Compound & Space group & Method & Cell volume (hexagonal axes) [Å³] & Number of atoms in the cell \\
\hline
Sr$_2$CuO$_2$Br & R$\bar{3}$m & r2SCAN+rVV10 & 394.7 & 18 \\